DFT results

Task: estimate the r²SCAN result for Ca₃Co₂O₆ in R3̄c.
Answer: volume of the unit cell (hexagonal axes) 733.9 Å³ and number of formula units Z 6

Task: estimate the PBEsol result for Sr₂CAs₂ClBr in Cm.
Answer: volume of the unit cell (Z = 2) 397.9 Å³ and volume per atom 28.42 Å³

Q: What does r²SCAN give for Sm₂Bi in Pnma?
A: The volume of the unit cell (Z = 4) is 379.7 Å³.

Q: What does r²SCAN give for RbLiV₂O₆ in C2/c?
A: The volume of the unit cell is 645.6 Å³ and the number of formula units Z is 4.

Task: estimate the PBE result for Cs₂BaEuI₆ in P2₁/c.
Answer: volume of the unit cell 1074 Å³ and number of atoms in the cell 20

Task: estimate the r2SCAN+U result for SrFe4V2O12 in R-3.
Answer: volume of the unit cell (hexagonal axes) 664.6 Å³ and number of formula units Z 3

Q: What does PBEsol give for NaAg2ScCl6 in R-3?
A: The volume of the unit cell (hexagonal axes) is 698.2 Å³ and the number of formula units Z is 3.

Q: What does HSE06 give for CaLa8Sc7O24 in P-1?
A: The volume of the unit cell (40 atoms) is 540.4 Å³.

Q: What does r²SCAN give for Hf₅InB₈Bi in P3m1?
A: The volume of the unit cell (Z = 1) is 194.4 Å³ and the volume per atom is 12.96 Å³.

Q: What does r²SCAN give for RuPt₇Al₈ in Pm3̄m?
A: The volume of the unit cell (16 atoms) is 227.3 Å³.

Task: estimate the HSE06+D3 result for AgVOF4 in P21/c.
Answer: volume of the unit cell 374.1 Å³ and number of atoms in the cell 28

Task: estimate the r²SCAN result for rhombohedral double perovskite NiLa₂MnO₆.
Answer: volume of the unit cell (hexagonal axes) 346.3 Å³, number of formula units Z 3 and volume per atom 11.54 Å³

Task: estimate the MACE-MPA-0 (machine-learned potential) result for Sr₂Mg₂SiGe in P4mm.
Answer: volume of the unit cell 156.7 Å³, number of formula units Z 1 and volume per atom 26.11 Å³

Task: estimate the optB88-vdW result for Li₂MgI₄ in Cmmm.
Answer: volume of the unit cell 424.7 Å³ and number of formula units Z 2

Task: estimate the PBEsol result for Ta5Cu in C2/m.
Answer: volume of the unit cell (12 atoms) 203.5 Å³

Task: estimate the r²SCAN result for CGe₈Si₃ in P3m1.
Answer: volume of the unit cell 242.2 Å³ and number of atoms in the cell 12

Task: estimate the r2SCAN+rVV10 result for Bi₃AlS₆ in Cmc2₁.
Answer: volume of the unit cell 973.6 Å³ and number of formula units Z 4

Task: estimate the GFN1-xTB (tight binding) result for Sn4CGe3 in P3m1.
Answer: volume of the unit cell (Z = 1) 192.3 Å³

Q: What does PBEsol give for GaAl2NSb2 in Cm?
A: The volume of the unit cell is 251.6 Å³, the number of formula units Z is 2 and the volume per atom is 20.97 Å³.

Task: estimate the PET-OMat-S (machine-learned potential) result for MgZrNi₂ in Fm3̄m.
Answer: volume of the unit cell 242.9 Å³ and number of formula units Z 4

Task: estimate the r²SCAN result for Yb(OH)₃ in R3̄.
Answer: volume of the unit cell (hexagonal axes, Z = 12) 827.4 Å³ and volume per atom 9.850 Å³

Q: What does PET-OMAD-S (machine-learned potential) give for Cd₂AgZn in Fm3̄m?
A: The volume of the unit cell (Z = 4) is 283.8 Å³.

Q: What does r²SCAN give for La₃Fe₂Si₂Se in I4/mmm?
A: The volume of the unit cell is 376.8 Å³ and the number of formula units Z is 2.

Q: What does PET-OMat-S (machine-learned potential) give for WNbAl₁₀ in P312?
A: The volume of the unit cell is 190.0 Å³ and the number of atoms in the cell is 12.